Computed values

Calculations on MgTiF6 in R-3 with r2SCAN+U yield a volume per atom of 13.2 Å³/atom.